## C15H7Cl2N4O2 (space group P21/c, No. 14), at 1 GPa
HSE12s results
electron band mass: 0.79 m0

## Eu3ReO6 (space group P21/c, No. 14)
HSE06 results
computed Eg (direct): 0.34 eV

## tribarium diantimonide (space group P-3m1, No. 164), at 600 K
r2SCAN+rVV10 results
frequency at 50% cumulative lattice thermal conductivity for 100 nm grains: 35 cm-1
frequency at 90% cumulative lattice thermal conductivity for 100 nm grains: 91 cm-1

## MgFeGe2O6 (space group C2/c, No. 15)
r2SCAN+U results
net magnetization per magnetic atom after relaxation of the spin directions: 0.00 μB

## MgZn2Se3 (space group Cc, No. 9)
G0W0 with spin-orbit coupling results
computed VBM–CBM gap: 3.20 eV

## MgAgGa (space group P-62m, No. 189)
r2SCAN results
number of electrons in occupied 4d states per Ag atom: 9.8
DOS-weighted average of E − EF over occupied Ag 4d states: -5.71 eV
number of electrons in occupied 4s states per Ga atom: 1.5
DOS-weighted average of E − EF over occupied Ga 4s states: -6.35 eV
number of electrons in occupied 4p states per Ga atom: 2.9
DOS-weighted average of E − EF over occupied Ga 4p states: -3.15 eV

## KZr2F8 (space group C2/m, No. 12)
r2SCAN results
average spin moment ms per Zr site including the moments it induces: 0.50 μB

## BaVS3 (space group Pnma)
r2SCAN results
VB effective density of states at 300 K: 5.2e+20 cm⁻³
E(VB) − E(VB−1) in the spin channel of the valence-band maximum: 0.00 eV
energy distance to the opposite-spin VBM: 0.53 eV